Simulation summary

[DFT (r2SCAN)] rhombohedral Mo5W2 (R-3m) (remark: metallic, and in good metals electrons carry most of the heat): electronic thermal conductivity by Wiedemann Franz at 300 K = 120 W/(m K), bulk over shear modulus = 2.08, longitudinal sound speed = 6.06 km/s, transverse sound speed = 3.28 km/s, mean sound speed = 3.66 km/s, Debye temperature = 435 K, minimum lattice thermal conductivity = 1.1 W/(m K)
[DFT (r2SCAN)] cubic TlSr (Pm-3m): wavelength (dip in reflectance) = 530 nm, reflectance (dip in reflectance) = 45 %
[DFT (r2SCAN)] monoclinic InNiSr (C2/m): unscreened plasma energy of free electrons = 3.42 eV, least unscreened plasma energy over polarisations = 1.92 eV, lowest plasmon = 10.82 eV, plasmonic quality −ε1/ε2 at 633 nm = 0.38, sunlight absorbed by an opaque piece = 41 %, daylight through a 10 nm film = 37 %
[r²SCAN+rVV10 with HSE06 band edges] CoPt(001)/AlAs(100) interface (remark: this method failed a lab check: a barrier's change between two metals on one substrate): electron barrier = 1.05 eV, hole barrier = 0.931 eV
[PBEsol+DMFT] tetragonal Al3AgNiPt (P4mm), at the lattice parameters of PtNiCuAl3: largest lasting moment of a d shell in the paramagnet = 0.000 μB, largest instantaneous moment of a d shell = 0.900 μB, mass enhancement of the quasiparticles = 1.038
[DFT (r2SCAN)] Mn2GaN (P63/mmc): shear modulus = 58 GPa, Young's modulus = 141 GPa
[r²SCAN+rVV10 shifted to the HSE06 gap] orthorhombic AgF2 (Cmce): refractive index at 589 nm (along a) = 2.81, refractive index at 589 nm (along b) = 1.77, refractive index at 589 nm (along c) = 2.65
[r²SCAN+U] Cu3Mo4O12 (R-3): gap slope with pressure = -14.0 meV/GPa, calculated gap slope with log volume = 3.11 eV, calculated least direct gap slope with log volume = 3.11 eV, log moment slope with log volume = 0.85, hydrostatic bulk modulus = 222 GPa
[r²SCAN+rVV10] monoclinic USbS4 (C2/m): mean Bader basin volume (U) = 18.7 Å³, mean Bader basin volume (Sb) = 20.3 Å³, mean Bader basin volume (S) = 29.4 Å³
[r²SCAN+U] VInO4-III, (011)-oriented surface: surface energy = 0.72 J/m2
[r²SCAN+rVV10] monoclinic B18H16S2 (P21/c): electrons per atom (filled shells, B 2p) = 2.4, band centre from the valence band top (filled shells, B 2p) = -2.88 eV, electrons per atom (filled shells, H 1s) = 0.9, band centre from the valence band top (filled shells, H 1s) = -2.62 eV, electrons per atom (filled shells, S 3p) = 3.8, band centre from the valence band top (filled shells, S 3p) = -3.86 eV
[DFT (r2SCAN)] monoclinic Pt3LaSi2 (C2/m): shear modulus = 50.0 GPa, Young's modulus = 135 GPa, Poisson ratio = 0.35, density = 11.9 g/cm³, hydrostatic bulk modulus = 150 GPa, universal anisotropy index = 0.77
[DFT (r2SCAN)] triclinic Mo2RuSe4 (P1): formation energy = -0.63 eV/atom
[DFT (r2SCAN)] triclinic CuKHF6 (P1): magnetisation = 0.10 T
[r²SCAN with HSE06 band edges] orthorhombic Al2Ca2O5 (Fmmm), lanthanum replacing calcium (La_Ca), optimal growth conditions for forming the defect: formation energy with Fermi level at valence band top (charge +1) = -2.92 eV
[DFT (r2SCAN)] Y2Pt3 (C2/m): interband ε2 (3 eV) = 15, interband ε2 (5 eV) = 7.2